Computed values

We ran GFN1-xTB (tight binding) on WZrS4 (P-6m2, no. 187) (remark: doubtful: it relaxed to a cell whose proportions differ from the given one's by over 8%) and found that its cell volume V (Z = 1) is 113.9 Å³.

When W3RuK2O12 (R-3m, no. 166) is calculated with r²SCAN, the cell volume V (hexagonal axes, Z = 3) is 808.4 Å³ and the volume per atom is 14.97 Å³.

When ordered Mg0.375Cd0.125Zn0.5O (Pm, no. 6) is calculated with GGA-PBEsol, the cell volume V (16 atoms) is 197.8 Å³.

When Cu16Y7LiO32 (P1, no. 1) is calculated with HSE, the cell volume V is 603.1 Å³, the number of formula units Z is 1 and the volume per atom is 10.77 Å³.

When delafossite GaAgO2 (R-3m, no. 166) is calculated with SevenNet-0 (machine-learned potential), the cell volume V (hexagonal axes, Z = 3) is 150.6 Å³.

When Au3Nb (P63/mmc, no. 194) is calculated with r2SCAN+SOC, the cell volume V (8 atoms) is 139.7 Å³.

When ScFr2Br5 (P4/mmm, no. 123) is calculated with r2SCAN+rVV10, the cell volume V is 321.8 Å³ and the number of atoms in the cell is 8.

When Li3CuTe2 (Ibam) is calculated with r²SCAN, the cell volume V (24 atoms) is 499.0 Å³.

We ran r²SCAN on Pb5SnC6O18 (Cm, no. 8) and found that its cell volume V is 790.2 Å³ and its number of formula units Z is 2.

When CrCo4GeB2 (I4/mcm) is calculated with r²SCAN, the cell volume V (Z = 4) is 319.0 Å³ and the volume per atom is 9.970 Å³.

When PtScP (F-43m, no. 216) is calculated with GGA-PBEsol, the cell volume V is 211.7 Å³ and the number of formula units Z is 4.

When Zr2MgTbNaB5 (P-3, no. 147) is calculated with r2SCAN+rVV10, the cell volume V is 1272 Å³ and the number of atoms in the cell is 80.

When Rb2MnFeC6N6 (R-3m, no. 166) is calculated with r²SCAN, the cell volume V (hexagonal axes, Z = 3) is 857.8 Å³.

When Cd2Zn2S3Se (Cm) is calculated with vdW-DF-cx, the cell volume V (16 atoms) is 373.7 Å³.

When IrNiAsSe3 (Pc, no. 7) is calculated with r²SCAN, the cell volume V (12 atoms) is 216.1 Å³.

We ran r²SCAN on Zn3CdBe4S8 (P3m1, no. 156) and found that its cell volume V is 281.5 Å³ and its number of formula units Z is 1.

When Ca3In2O6 (C2/m) is calculated with r²SCAN, the cell volume V is 308.4 Å³ and the number of atoms in the cell is 22.

We ran r²SCAN on Ga7Cu5Sr (Imm2, no. 44) and found that its cell volume V is 397.0 Å³ and its number of atoms in the cell is 26.

We ran MACE-MPA-0 (machine-learned potential) on TaYO4 (P-4m2, no. 115) and found that its cell volume V is 70.06 Å³, its number of formula units Z is 1 and its volume per atom is 11.68 Å³.

We ran r2SCAN+rVV10 on TeCl (C2/m, no. 12) and found that its cell volume V is 469.6 Å³ and its number of atoms in the cell is 16.

We ran r²SCAN on Pd2AgZn (Fm-3m) and found that its cell volume V is 240.7 Å³ and its number of atoms in the cell is 16.

We ran GGA-PBEsol on Sn5GeSi2C4 (P1, no. 1) and found that its cell volume V is 219.6 Å³ and its number of formula units Z is 1.

We ran SevenNet-l3i5+D3(BJ) (machine-learned potential) on Sc2S2O6ClF (Pm, no. 6) and found that its cell volume V (12 atoms) is 190.2 Å³.

We ran r2SCAN+rVV10 on Hg3Te2I2 (Cmm2, no. 35) and found that its cell volume V (14 atoms) is 517.6 Å³ and its volume per atom is 36.97 Å³.